r2SCAN meta-GGA gives the (0001) surface of La3SnO6 (R-3) a surface energy of 0.6 J/m2. r2SCAN+rVV10 with HSE06 band edges gives Nb2O5(100)/SiO2(101) (P41212) a valence offset (film less substrate) of 0.378 eV and a conduction offset (film less substrate) of -3.07 eV. r2SCAN + SOC predicts that holes in sodium disilicate (Na2Si2O5) (No. 14) (remark: The holes are so heavy that they may hop rather than move in bands, which the calculation assumes) has a Seebeck coefficient at 300 K (doping 1e+18 per cm³) of 794 μV/K, a Seebeck coefficient at 300 K (doping 1e+19 per cm³) of 596 μV/K, a Seebeck coefficient at 300 K (doping 1e+20 per cm³) of 397 μV/K and a Seebeck coefficient at 300 K (doping 1e+21 per cm³) of 196 μV/K. r2SCAN meta-GGA predicts that perovskite CaNiH3 (remark: metallic, and in good metals electrons carry most of the heat) has an electronic thermal conductivity by Wiedemann Franz at 300 K (PBEsol) of 280 W/(m K), a bulk over shear modulus of 1.67, a longitudinal sound speed of 6.78 km/s, a transverse sound speed of 3.92 km/s, a mean sound speed of 4.35 km/s, a Debye temperature of 632 K and a minimum lattice thermal conductivity of 1.9 W/(m K). r2SCAN meta-GGA gives Mg2Pd2Ga3 (No. 12) a quadrupole coupling size (Pd) of 98.1 MHz and a highest NQR line (Pd) of 26.3 MHz. r2SCAN meta-GGA predicts that Nb4InC2Sb (No. 187) has a nearest neighbours (Nb–C) of 2.20 Å, a nearest neighbours (Nb–Sb) of 2.89 Å and a nearest neighbours (Nb–In) of 3.03 Å. r2SCAN+rVV10 predicts that amorphous Sn45Zn28Ga19In8 oxide (remark: a learned potential made the glass) has a harmonic heat capacity (100 K) of 0.180 J/(g K), a harmonic heat capacity (150 K) of 0.264 J/(g K), a harmonic heat capacity (200 K) of 0.329 J/(g K), a harmonic heat capacity (250 K) of 0.378 J/(g K), a harmonic heat capacity (300 K) of 0.413 J/(g K) and a harmonic heat capacity (400 K) of 0.458 J/(g K). r2SCAN meta-GGA gives FeRuRh2Ir4 (No. 123) a magnetic moment of 0.0 μB/atom. HSE06 hybrid DFT gives SrCaGa4O8 (No. 44) a calculated least direct gap of 4.76 eV and a calculated band gap with spin-orbit coupling of 4.76 eV. r2SCAN + SOC predicts that SmAuSn (No. 186) (remark: The undoped crystal's own electrons and holes change the coefficient by 10 μV/K or more up to 10²⁰ per cm³ at 300 K, up to 10²⁰ at 600 K and up to 10²⁰ at 900 K, and the second set's often at heavier doping and lower temperature too. Those values, of which some even have their sign reversed, hang on the overlap, and on giving electrons and holes the same relaxation time. r2SCAN can close a real gap. In the DFT code and without spin-orbit coupling, HSE06 gives these bands no gap) has a undoped Seebeck coefficient (300 K) of -21 μV/K, a undoped Seebeck coefficient (600 K) of -19 μV/K and a undoped Seebeck coefficient (900 K) of -17 μV/K. r2SCAN+rVV10 gives C6H6N2O3 (P-1) an energy above hull of 199 meV/atom, a cohesive energy of 5.02 eV/atom and a density of 1.61 g/cm³. r2SCAN+rVV10 predicts that C9H11NOS (No. 2) has an energy above hull of 166 meV/atom, a cohesive energy of 4.74 eV/atom and a density of 1.41 g/cm³.